First-principles data

MnFeOF₃ (P-1, No. 2) by r²SCAN+U → unit-cell volume 132.1 Å³, number of atoms in the cell 12
Sr₃CdO₄ (Pm-3m, No. 221) by PBEsol+U → unit cell volume (Z = 1) 126.8 Å³
Sn₃Ga (Pm-3m, No. 221) by HSE → unit cell volume (4 atoms) 101.9 Å³
Rb₂PtF₄Cl₂ (I4/mmm, No. 139) by r²SCAN → conventional cell volume 370.1 Å³, number of atoms in the cell 18